First-principles data

| formula | space group | theory | remark | elastic modulus c11 [GPa] | elastic modulus c12 [GPa] | elastic modulus c13 [GPa] | elastic modulus c22 [GPa] | elastic modulus c23 [GPa] | elastic modulus c33 [GPa] |
|---|---|---|---|---|---|---|---|---|---|
| monoclinic Bi2SnF8 | No. 12 | r2SCAN | elastically unstable | 153 | 50.9 | 36.5 | 145 | 55.0 | 121 |